With r²SCAN, we obtain for Ca2NiCoO6 [#14] a density of 4.86 g/cm³ and a cohesive energy of 4.95 eV/atom.

Calculations on TbPd3Au4 [#93] with r²SCAN yield a density of 15.13 g/cm³ and a states at Fermi level of 0.291 per eV per atom.

Calculations on CePt2B2 [Fddd] with r²SCAN yield a density of 11.63 g/cm³, an energy above competing phases of 193 meV/atom, a cohesive energy of 6.22 eV/atom and a states at Fermi level of 0.51 per eV per atom.

With GGA-PBE, we obtain for La2Pd6Cu3Al8 [#166] a density of 6.97 g/cm³, a cohesive energy of 4.30 eV/atom and a states at Fermi level of 0.39 per eV per atom.